Computed values

K$_2$ZrTeO$_6$ in Fm$\bar{3}$m, no. 225 | r2SCAN | electron density of states mass 0.86 m_e | effective density of conduction states at 300 K 2e+19 per cm³ | distance to the next conduction band 1.88 eV | hole mass 2.0 m_e | hole density of states mass 7.7 m_e | effective density of valence states at 300 K 5.4e+20 per cm³
CsNiAsF6 in C2 | r²SCAN+U | electron density of states mass 12 m_e | effective density of conduction states at 300 K 9.9e+20 per cm³ | distance to the next conduction band of its spin 0.35 eV | distance to the conduction bottom of the other spin 0.84 eV | hole mass 9.5 m_e | hole density of states mass 7.4 m_e